DFT results

- AgZn2AlS4 (I-42m, No. 121): HSE06 hybrid DFT unit cell volume 329.8 Å³, number of atoms in the cell 16
- KTmO2 (R-3m, No. 166): DFT (PBEsol) unit cell volume (hexagonal axes, 12 atoms) 183.2 Å³, volume per atom 15.27 Å³
- Pb3Si2Ge (Cm, No. 8): HSE06 hybrid DFT unit cell volume 360.2 Å³, number of formula units Z 2, volume per atom 30.02 Å³
- SnBr2 (Fm-3m): r²SCAN+rVV10 unit cell volume (Z = 4) 377.3 Å³
- HfMoN2 (Pnma, No. 62): r2SCAN meta-GGA unit cell volume (16 atoms) 173.4 Å³
- CdHg2S2Se (Cmc21, No. 36): HSE06 hybrid DFT unit cell volume (Z = 4) 649.0 Å³
- SnGeS2 (Cmc21): rev-vdW-DF2 unit cell volume 371.7 Å³, number of formula units Z 4
- NbWMo4 (P3m1): optB86b-vdW unit cell volume (Z = 1) 95.69 Å³
- Co4P6N12S (I-43m, No. 217): HSE06 hybrid DFT (remark: not the ground state) unit cell volume 548.0 Å³, number of atoms in the cell 46
- CsRb2TcO4 (I-4, No. 82): HSEsol unit cell volume (Z = 2) 348.7 Å³
- Ba2CuO4 (I4/mmm, No. 139): WC unit cell volume (Z = 2) 204.9 Å³
- Cu5TaO6 (P-1, No. 2): r²SCAN+U unit cell volume 144.4 Å³, number of atoms in the cell 12, volume per atom 12.03 Å³
- Pb2ZnTe3 (P-3m1, No. 164): SevenNet-0 (machine-learned potential) unit cell volume (6 atoms) 187.3 Å³
- Sr(N3)2 (Fddd, No. 70): r²SCANh unit cell volume (Z = 8) 832.7 Å³
- Pr3BiO4Br4 (Pmm2, No. 25): r2SCAN meta-GGA unit cell volume 264.5 Å³, number of atoms in the cell 12
- MgCePt2P2 (P-3m1, No. 164): DFT (PBEsol) unit cell volume 105.7 Å³, number of formula units Z 1, volume per atom 17.62 Å³
- Pb2ZnO3 (Immm, No. 71): DFT (PBEsol) unit cell volume 183.0 Å³, number of atoms in the cell 12, volume per atom 15.25 Å³
- ScFeB2O6 (R-3, No. 148): r2SCAN meta-GGA (remark: not the ground state) unit cell volume (hexagonal axes, 30 atoms) 285.2 Å³
- Sr2Fe2As2N (C2/m, No. 12): DFT (PBEsol) unit cell volume (14 atoms) 248.5 Å³
- Cs3Na2Br5 (I4/mmm, No. 139): DFT (PBEsol) unit cell volume 795.0 Å³, number of formula units Z 2
- Ti2Ta4Nb (P-1, No. 2): r2SCAN meta-GGA unit cell volume (Z = 1) 124.5 Å³
- Fe2Co3Ni2 (C2/m, No. 12): MACE-MPA-0 (machine-learned potential) unit cell volume (14 atoms) 157.5 Å³
- Ca2Co3O8 (R-3m, No. 166): r²SCAN+U unit cell volume (hexagonal axes, Z = 3) 436.0 Å³, volume per atom 11.18 Å³
- Rh4NiSi2 (R-3m, No. 166): vdW-DF3-opt1 unit cell volume (hexagonal axes) 279.4 Å³, number of atoms in the cell 21, volume per atom 13.31 Å³
- GaSnO2 (P-3, No. 147): r²SCAN+rVV10 unit cell volume (Z = 6) 391.2 Å³, volume per atom 16.30 Å³
- Fe2Ni3Pd (P4/mmm, No. 123): DFT (PBEsol) unit cell volume 68.68 Å³, number of formula units Z 1, volume per atom 11.45 Å³
- Ba3Lu4O9 (R32, No. 155): r2SCAN meta-GGA unit cell volume (hexagonal axes, 48 atoms) 781.1 Å³
- magnesite (MgCO3): r²SCANh unit cell volume (hexagonal axes, 30 atoms) 276.3 Å³
- NaLi2AlF6 (R-3, No. 148): WC unit cell volume (hexagonal axes) 322.9 Å³, number of atoms in the cell 30
- ZrCoBi (F-43m): r²SCAN+rVV10 unit cell volume (12 atoms) 234.0 Å³, volume per atom 19.50 Å³
- SnSi2C3 (P3m1): SevenNet-l3i5 (machine-learned potential) unit cell volume (Z = 1) 76.30 Å³, volume per atom 12.72 Å³
- InAl2SbAs2 (P3m1): PET-OMAD-S (machine-learned potential) unit cell volume 160.2 Å³, number of atoms in the cell 6